First-principles data

trigonal Pt$_{2}$Se$_{3}$S in P$\bar{3}$m1, at 600 K
functional: r²SCAN+rVV10
phononic part of the thermal conductivity: 16 W/(m·K)
lattice thermal conductivity κ$_{pure}$ of isotopically pure material: 16 W/(m·K)
lattice thermal conductivity including grain-boundary scattering (100 nm grains): 9.3 W/(m·K)
phonon thermal diffusivity D$_{ph}$: 8.0 mm²/s
isochoric heat capacity per unit volume: 1.96 MJ/(m³ K)
heat-capacity-weighted anharmonic phonon linewidth as a percentage of frequency: 0.77

Ca2NiCoSi4O12 in C2, at 600 K
functional: r²SCAN+U
phononic part of the thermal conductivity: 3.9 W/(m·K)
lattice thermal conductivity κ$_{pure}$ of isotopically pure material: 3.9 W/(m·K)
lattice thermal conductivity including grain-boundary scattering (100 nm grains): 3.4 W/(m·K)
phonon thermal diffusivity D$_{ph}$: 1.2 mm²/s
isochoric heat capacity per unit volume: 3.30 MJ/(m³ K)
heat-capacity-weighted anharmonic phonon linewidth as a percentage of frequency: 3.0